Computed values

## Zr₅Mo [Cmmm], at 16 GPa
PBEsol+DMFT results
electronic heat capacity coefficient γ: 17.856 mJ/(mol K²)

## (0 0 1) Co₂Cu₂Al surface [I4/mmm], 7.1 Å film
PBEsol+DMFT results
electronic heat capacity coefficient γ: 37.355 mJ/(mol K²)